orthorhombic AlAsTe (Pca21) was studied in r2SCAN meta-GGA, where its electron density of states mass equals 0.77 m_e, its effective density of conduction states at 300 K equals 1.7e+19 per cm³, its distance to the next conduction band equals 0.00 eV, its hole mass equals 0.35 m_e, its hole density of states mass equals 0.97 m_e and its effective density of valence states at 300 K equals 2.4e+19 per cm³.
Within r²SCAN+rVV10, C18H28N2Si2 (P-1) is found to have an electron density of states mass of 5.1 m_e, an effective density of conduction states at 300 K of 2.9e+20 per cm³, a distance to the next conduction band of 0.25 eV, a hole mass of 4.0 m_e, a hole density of states mass of 6.5 m_e and an effective density of valence states at 300 K of 4.1e+20 per cm³.
Within r2SCAN meta-GGA, monoclinic BaAt2·2H2O (C2/c) is found to have an electron density of states mass of 0.24 m_e, an effective density of conduction states at 300 K of 3e+18 per cm³, a distance to the next conduction band of 1.27 eV, a hole mass of 0.90 m_e, a hole density of states mass of 2.7 m_e and an effective density of valence states at 300 K of 1.1e+20 per cm³.
Within r2SCAN meta-GGA, orthorhombic AgF2 is found to have an electron density of states mass of 11 m_e, an effective density of conduction states at 300 K of 8.7e+20 per cm³, a distance to the next conduction band of its spin of 0.00 eV, a hole mass of 2.4 m_e, a hole density of states mass of 4.2 m_e and an effective density of valence states at 300 K of 2.2e+20 per cm³.
monoclinic K6I5Br (C2/m) was studied in r²SCAN+rVV10, where its electron density of states mass equals 0.34 m_e, its effective density of conduction states at 300 K equals 5.1e+18 per cm³, its distance to the next conduction band equals 1.32 eV, its hole mass equals 2.7 m_e, its hole density of states mass equals 4.3 m_e and its effective density of valence states at 300 K equals 2.2e+20 per cm³.
monoclinic TiKCsS3 (C2/c) was studied in r²SCAN+rVV10, where its electron density of states mass equals 5.1 m_e, its effective density of conduction states at 300 K equals 2.9e+20 per cm³, its distance to the next conduction band equals 0.23 eV, its hole mass equals 1.2 m_e, its hole density of states mass equals 2.7 m_e and its effective density of valence states at 300 K equals 1.1e+20 per cm³.
layered CrLiO2 was studied in r²SCAN+U, where its electron density of states mass equals 11 m_e, its effective density of conduction states at 300 K equals 9.4e+20 per cm³, its distance to the next conduction band of its spin equals 0.00 eV, its hole mass equals 3.7 m_e, its hole density of states mass equals 5.0 m_e and its effective density of valence states at 300 K equals 2.8e+20 per cm³.
Within r²SCAN+U, monoclinic Ce3KBr8 (C2/m) is found to have an electron density of states mass of 12 m_e, an effective density of conduction states at 300 K of 1e+21 per cm³, a distance to the next conduction band of its spin of 0.00 eV, a distance to the conduction bottom of the other spin of 0.47 eV, a hole mass of 22 m_e and a hole density of states mass of 9.0 m_e.
TlAsO3 (P-31c) was studied in r²SCAN+rVV10, where its electron density of states mass equals 1.1 m_e, its effective density of conduction states at 300 K equals 2.7e+19 per cm³, its distance to the next conduction band equals 0.04 eV, its hole mass equals 0.52 m_e, its hole density of states mass equals 0.60 m_e and its effective density of valence states at 300 K equals 1.2e+19 per cm³.
Within r2SCAN meta-GGA, Pb2Gd2O7 (Fd-3m) is found to have an electron density of states mass of 0.33 m_e, an effective density of conduction states at 300 K of 4.7e+18 per cm³, a distance to the next conduction band of its spin of 2.16 eV, a hole mass of 2.3 m_e, a hole density of states mass of 5.1 m_e and an effective density of valence states at 300 K of 2.9e+20 per cm³.
Within r2SCAN meta-GGA, YVRh2Bi2 (Pmn21) is found to have an electron density of states mass of 3.5 m_e, an effective density of conduction states at 300 K of 1.7e+20 per cm³, a distance to the next conduction band of 0.00 eV, a hole mass of 1.0 m_e, a hole density of states mass of 1.5 m_e and an effective density of valence states at 300 K of 4.8e+19 per cm³.
orthorhombic In2LiKO4 (Cmcm) was studied in r2SCAN meta-GGA, where its electron density of states mass equals 0.26 m_e, its effective density of conduction states at 300 K equals 3.2e+18 per cm³, its distance to the next conduction band equals 1.63 eV, its hole mass equals 6.2 m_e, its hole density of states mass equals 15 m_e and its effective density of valence states at 300 K equals 1.4e+21 per cm³.
Within r²SCAN+rVV10, monoclinic NpCdK2S4 (P2/m) is found to have an electron density of states mass of 10 m_e, an effective density of conduction states at 300 K of 8.2e+20 per cm³, a distance to the next conduction band of its spin of 0.05 eV, a hole mass of 1.7 m_e, a hole density of states mass of 2.5 m_e and an effective density of valence states at 300 K of 1e+20 per cm³.
triclinic Mg3CaSi3O10 (P-1) was studied in r2SCAN meta-GGA, where its electron density of states mass equals 0.44 m_e, its effective density of conduction states at 300 K equals 7.3e+18 per cm³, its distance to the next conduction band equals 1.31 eV, its hole mass equals 14 m_e, its hole density of states mass equals 9.8 m_e and its effective density of valence states at 300 K equals 7.7e+20 per cm³.
Within r²SCAN+U+rVV10, triclinic Fe2CdCsCl8 (P-1) is found to have an electron density of states mass of 11 m_e, an effective density of conduction states at 300 K of 9.6e+20 per cm³, a distance to the next conduction band of its spin of 0.00 eV, a distance to the conduction bottom of the other spin of 2.27 eV, a hole mass of 20 m_e and a hole density of states mass of 6.9 m_e.
C2H16N4O18P2U2 (P-1) was studied in r²SCAN+rVV10, where its electron density of states mass equals 47 m_e, its effective density of conduction states at 300 K equals 8.2e+21 per cm³, its distance to the next conduction band equals 0.00 eV, its hole mass equals 12 m_e, its hole density of states mass equals 13 m_e and its effective density of valence states at 300 K equals 1.1e+21 per cm³.
monoclinic PaNd2Cs2Se6 (C2/m) was studied in r²SCAN+rVV10, where its electron density of states mass equals 1.1 m_e, its effective density of conduction states at 300 K equals 2.7e+19 per cm³, its distance to the next conduction band of its spin equals 0.03 eV, its distance to the conduction bottom of the other spin equals 0.08 eV, its hole density of states mass equals 11 m_e and its effective density of valence states at 300 K equals 9.8e+20 per cm³.
NH4NO3 (P-421m) was studied in r²SCAN+rVV10, where its electron density of states mass equals 3.6 m_e, its effective density of conduction states at 300 K equals 1.7e+20 per cm³, its distance to the next conduction band equals 0.00 eV, its hole mass equals 6.3 m_e, its hole density of states mass equals 15 m_e and its effective density of valence states at 300 K equals 1.4e+21 per cm³.
Within r2SCAN meta-GGA, tetragonal Bi2Pd4Zr3Sb2 (I-42m) is found to have an electron density of states mass of 1.1 m_e, an effective density of conduction states at 300 K of 2.7e+19 per cm³, a distance to the next conduction band of 0.00 eV, a hole mass of 0.76 m_e, a hole density of states mass of 2.4 m_e and an effective density of valence states at 300 K of 9.1e+19 per cm³.
rhombohedral CsNaCl2O8 (R-3m) was studied in r2SCAN meta-GGA, where its electron density of states mass equals 0.59 m_e, its effective density of conduction states at 300 K equals 1.1e+19 per cm³, its distance to the next conduction band equals 0.94 eV, its hole mass equals 12 m_e, its hole density of states mass equals 19 m_e and its effective density of valence states at 300 K equals 2e+21 per cm³.
Within r²SCAN+rVV10, monoclinic IrCaBr6 (C2/m) is found to have an electron density of states mass of 3.5 m_e, an effective density of conduction states at 300 K of 1.6e+20 per cm³, a distance to the next conduction band of its spin of 1.85 eV, a distance to the conduction bottom of the other spin of 1.72 eV, a hole mass of 4.4 m_e and a hole density of states mass of 3.7 m_e.
triclinic ordered LaSe1.75S0.25 (P1) was studied in r²SCAN+rVV10, where its electron density of states mass equals 0.42 m_e, its effective density of conduction states at 300 K equals 6.9e+18 per cm³, its distance to the next conduction band equals 0.83 eV, its hole mass equals 0.24 m_e, its hole density of states mass equals 1.4 m_e and its effective density of valence states at 300 K equals 4e+19 per cm³.
C8H2O4Br4 (C2/m) was studied in r²SCAN+rVV10, where its electron density of states mass equals 8.1 m_e, its effective density of conduction states at 300 K equals 5.8e+20 per cm³, its distance to the next conduction band equals 0.00 eV, its hole mass equals 3.9 m_e, its hole density of states mass equals 4.0 m_e and its effective density of valence states at 300 K equals 2e+20 per cm³.
Within r2SCAN meta-GGA, monoclinic Al4Lu2Sr6O15 (C2) is found to have an electron density of states mass of 0.43 m_e, an effective density of conduction states at 300 K of 7.1e+18 per cm³, a distance to the next conduction band of 1.31 eV, a hole mass of 9.3 m_e, a hole density of states mass of 11 m_e and an effective density of valence states at 300 K of 9.5e+20 per cm³.